With r2SCAN meta-GGA, we obtain for BaAl(BO3)F2 (P-62c) (at 300 K) a cubic anharmonic force as a percentage of the harmonic force at classical thermal displacements of 14, a four-phonon share of heat-carrying phonon scattering in per cent of 13 and a percentage contribution of tunneling to thermal conductivity of 7. Calculations on La₄GePTe₂ (Imma) (Imma-type order, 46% pairs of dissimilar atoms) with HSE06 hybrid DFT yield a theoretical energy band gap of 0.00 eV. Calculations on Pt₂MnHf (P4/mmm) with r2SCAN meta-GGA yield a heat of formation of -0.90 eV atom⁻¹. Calculations on Mg6PtZn5 (P2/m) with r2SCAN meta-GGA yield a DOS at the Fermi level of 0.27 per eV per atom.